| Compound | Symmetry | System | Theory | Remark | Result |
|---|---|---|---|---|---|
| CaGa4O7 | C2/c | oxygen vacancy defect (Vac_O) | HSE06 | further charges may be stable | transition level above valence band (+2/0) 2.77 eV; transition level below conduction band (+2/0) 1.71 eV |
| LaAg3P2S8 | C2/c | chlorine-for-sulfur substitution (Cl_S), Wyckoff site 8f, x = 0.14, y = 0.25, z = 0.31 | r2SCAN with HSE06 band edges | further charges may be stable | transition level above valence band (+1/-1) 1.49 eV; transition level below conduction band (+1/-1) 1.55 eV |
| In2MoO4(TeO3)2 | P21/c | antimony-for-tellurium substitution (Sb_Te), 4e (0.19, 0.19, 0.47) | r2SCAN+rVV10 with HSE06 band edges | - | transition level above valence band (+1/-1) 1.99 eV; transition level below conduction band (+1/-1) 1.93 eV |
| BaTb2S4 | Pnma | terbium antisite on the barium site (Tb_Ba) | r2SCAN+rVV10 with HSE06 band edges | 4f levels left out | transition level above valence band (+1/0) 2.55 eV; transition level below conduction band (+1/0) 0.03 eV |
| LaGaOS2 | Pbcm | La vacancy | HSE06 | - | transition level above valence band (-1/-3) 1.18 eV; transition level below conduction band (-1/-3) 1.86 eV |
| spinel Y2MgS4 | Fd-3m | Y vacancy | r2SCAN with HSE06 band edges | further charges may be stable | transition level above valence band (+3/+1) 0.52 eV; transition level below conduction band (+3/+1) 2.26 eV |
| wurtzite AlN | P63mc | Ge on Al's site next to interstitial N | r2SCAN | - | transition level above valence band (+2/+1) 0.84 eV; transition level above valence band (+1/0) 1.35 eV; transition level above valence band (0/-2) 3.90 eV |
| AgIn(SO4)2 | C2/m | silver antisite on the indium site (Ag_In) | DD-RSH-CAM | further charges may be stable | transition level above valence band (-1/-2) 3.58 eV; transition level below conduction band (-1/-2) 3.51 eV |
| Sr2TiO(PO4)2 | Cc | Ti on Sr's site, site 4a at 0 0.38 0.5 | r2SCAN with HSE06 band edges | further charges may be stable | transition level above valence band (+2/+1) 2.61 eV; transition level below conduction band (+2/+1) 1.93 eV; transition level above valence band (+1/0) 3.69 eV |
| bixbyite indium oxide | - | tin–tungsten complex (Sn_In–W_In) | HSE06 | - | transition level above valence band (+4/+3) 2.13 eV; transition level below conduction band (+4/+3) 0.48 eV |
| HgCdTe2 | P-4m2 | Li on Hg's site | r2SCAN+rVV10 with HSE06 band edges | - | transition level above valence band (0/-1) 0.02 eV; transition level below conduction band (0/-1) 0.70 eV |
| Ti2O(PO4)2 | P-1 | aluminum-for-titanium substitution (Al_Ti), 2i position, fractional coordinates 0.14, 0.38, 0.31 | DD-RSH-CAM | further charges may be stable | transition level above valence band (0/-1) 3.14 eV; transition level below conduction band (0/-1) 4.35 eV |
| Ag4HgGe2S7 | Cc | Li on Hg's site | r2SCAN with HSE06 band edges | - | transition level above valence band (0/-1) 0.09 eV; transition level below conduction band (0/-1) 1.53 eV |
| cubic strontium titanate | Pm-3m | chromium-for-strontium substitution (Cr_Sr) | DD-RSH-CAM | further charges may be stable; The perfect crystal gains by a distortion that a defect or a carrier set off in another calculation, so it is probably unstable at 0 K, and these numbers are for the undistorted form | transition level above valence band (+3/+1) 0.92 eV; transition level below conduction band (+3/+1) 3.34 eV; transition level above valence band (+1/0) 3.21 eV; transition level below conduction band (+1/0) 1.05 eV |
| Rb2AgAs3Se6 | P21/c | nitrogen-for-selenium substitution (N_Se), 4e (0.22, 0.11, 0.92) | DD-RSH-CAM | further charges may be stable | transition level above valence band (0/-1) 0.83 eV; transition level below conduction band (0/-1) 1.80 eV |
| zincblende indium phosphide | - | carbon–carbon complex (C_P–C_P) | r2SCAN | - | transition level above valence band (+2/-2) 0.51 eV |
| Li2CdSiS4 | Pmn21 | phosphorus-for-silicon substitution (P_Si) | r2SCAN with HSE06 band edges | - | transition level above valence band (+1/-1) 2.87 eV; transition level below conduction band (+1/-1) 0.99 eV |
| SrCa2O3 | P-3m1 | lithium-for-calcium substitution (Li_Ca) | r2SCAN with HSE06 band edges | further charges may be stable | transition level above valence band (0/-1) 0.99 eV; transition level below conduction band (0/-1) 4.01 eV |
| Cd3BeTe4 | P-43m | aluminum-for-beryllium substitution (Al_Be) | HSE06 | - | transition level above valence band (+1/0) 2.08 eV; transition level below conduction band (+1/0) 0.02 eV |
| rocksalt strontium oxide | - | lithium-for-strontium substitution (Li_Sr) | r2SCAN with HSE06 band edges | further charges may be stable | transition level above valence band (0/-1) 0.96 eV; transition level below conduction band (0/-1) 3.84 eV |
| Ba2CaAl2As4 | C2/m | O on As's site, site 4i at 0.47 0 0.25 | r2SCAN+rVV10 with HSE06 band edges | - | transition level above valence band (+1/0) 0.82 eV; transition level below conduction band (+1/0) 0.02 eV |
| In8As7P | F-43m | In vacancy, site 16e at 0.13 0.13 0.13 | r2SCAN+rVV10 with HSE06 band edges | - | transition level above valence band (+1/0) 0.53 eV; transition level below conduction band (+1/0) 0.00 eV |
| α-Al2O3 | R-3c | Ge on Al's site next to Zn on Al's site | PBE0 | some electrons of Ge_Al–Zn_Al(-4) may be the host's own; Ge_Al–Zn_Al(-4) may not be converged | transition level above valence band (-2/-4) 8.45 eV |
| ZrCuSiAs-type LaZnAsO | P4/nmm | O vacancy | HSE06 | further charges may be stable | transition level above valence band (+2/+1) 0.54 eV; transition level below conduction band (+2/+1) 0.77 eV |